We ran r²SCAN on LiLa (Pm3̄m) and found that its magnetic moment is 0.6 μB per formula unit.
When Na₂CO₃ (P1̄) is calculated with GGA-PBE, the total spin moment per formula unit is 0.00 μB.
When KNi₂Se₂ (I4/mmm) is calculated with r2SCAN+rVV10, the net moment per formula unit is 2.31 μB.
When CsSrSb (P4/nmm) is calculated with HSEsol, the total magnetic moment is 0.00 μB/formula unit.
When La2VNiO6 (R-3) is calculated with GGA-PBEsol (remark: not the ground state), the net magnetic moment is 2.52 μB per formula unit.
We ran HSE on Li₄SiO₄ (I4₁/amd) and found that its net magnetic moment is 0.00 μB per formula unit.
We ran LDA+U+SOC on Sc₂TiInO (P4/mmm) (remark: another spin order may be lower) and found that its total spin moment is 0.96 μB/formula unit.
When BaRu3O12 (R3c) is calculated with r²SCAN, the magnetic moment is 2.00 μB/formula unit.
When NiSnI6 (R3) is calculated with rev-vdW-DF2 (remark: another spin order may be lower), the net magnetic moment is 2.0 μB per formula unit.
We ran r2SCAN+D3 on Cu₃PSe₃S (Pmn2₁) and found that its total magnetic moment is 0.00 μB/formula unit.
We ran rev-vdW-DF2 on PtReSe4 (P3m1) (remark: another spin order may be lower) and found that its net moment per formula unit is 0.90 μB.
We ran r²SCAN on Sc3Hf3Hg2PbB8N (P3m1) and found that its net moment is 0.00 μB/formula unit.
We ran r2SCANh on ZnAlSbTe (R3m) and found that its magnetic moment per formula unit is 0.00 μB.
When CoScS (Pnma) is calculated with r²SCAN, the net magnetic moment is 0.00 μB per formula unit.
We ran r2SCANh on Sn₈WO₁₂(SO₄)₇ (C2) and found that its magnetic moment per formula unit is 0.00 μB.
When rutile VO₂ (P4₂/mnm) is calculated with GGA-PBEsol, the total spin moment per formula unit is 0.99 μB.
We ran r²SCAN on Li₂PdAg₃ (P3̄m1) and found that its total spin moment is 0.00 μB/formula unit.
When VSn3S7Se (P3m1) is calculated with HSE06+D3(BJ) (remark: another spin order may be lower), the total magnetization per formula unit is 1.00 μ_B.
We ran r2SCAN+U on Tl2CuMnCl6 (I4/m) and found that its total moment μ_tot is 4.0 μB per formula unit.
We ran HSEsol on BaZnSb₂Te₅ (Cmcm) and found that its magnetic moment is 0.00 μB per formula unit.
We ran r2SCAN+rVV10 on Cs2C14As3 (P-1) (remark: the magnetic order is undecided) and found that its total magnetization per formula unit is 0.37 μ_B.
We ran r²SCAN on Mn2FeGe3 (P212121) and found that its total magnetization per formula unit is 7.3 μ_B.
When NaBaTa₂O₆ (Fm3̄m) is calculated with r²SCAN, the net moment per formula unit is 0.00 μB.
When Co₂NiGa (F4̄3m) is calculated with HSE (remark: another spin order may be lower), the total spin moment per formula unit is 4.27 μB.
We ran r²SCAN on PbF2 (P63mc) and found that its total spin moment is 0.00 μB/formula unit.
We ran r²SCAN on La₃YMg₄ (P4/mmm) and found that its magnetic moment is 0.1 μB per formula unit.
When Al2Ge3N4 (P21/m) is calculated with r²SCAN, the total moment μ_tot is 0.00 μB per formula unit.
When Gd6Al2SiS14 (P3) is calculated with r²SCAN, the magnetic moment per formula unit is 0.00 μB.
We ran r2SCANh on LiYS₂ (R3̄m) and found that its net magnetic moment is 0.00 μB per formula unit.
We ran GGA-PBEsol on Co₃Ni₈ (C2/m) and found that its total spin moment per formula unit is 10.13 μB.
We ran r²SCAN on TbZnAsO (P4/nmm) (remark: 4f moments left out) and found that its total magnetization per formula unit is 0.00 μ_B.
When Mg₇Au (C2/m) is calculated with r²SCAN, the magnetic moment is 0.00 μB/formula unit.